{"formula": "Mg2SnGeN4", "sg": "Pc, No. 7", "xc": "DFT-HSE06", "calculated smallest direct band-gap energy E_g,dir [eV]": 3.04, "calculated band gap with SOC [eV]": 3.04}
{"formula": "bismuth(III) arsenate (BiAsO4)", "sg": "P21/c, No. 14", "xc": "GW (G0W0 from r2SCAN)", "calculated smallest direct band-gap energy E_g,dir [eV]": 5.53, "Z_VBM": 0.77, "QP renormalization factor Z_CBM": 0.83, "calculated band gap with SOC [eV]": 4.90, "calculated spin-orbit-corrected direct band-gap energy [eV]": 5.03}
{"formula": "NaTlNiF6", "sg": "P-31c, No. 163", "xc": "DFT-HSE06", "calculated smallest direct band-gap energy E_g,dir [eV]": 4.06, "mass density [g/cm³]": 5.16, "decomposition energy (negative if stable) [meV per atom]": 15}
{"formula": "δ-caesium lead iodide", "case": "structure from r2SCAN with the rVV10 vdW correction", "xc": "G0W0 from r2SCAN", "calculated smallest direct band-gap energy E_g,dir [eV]": 4.04}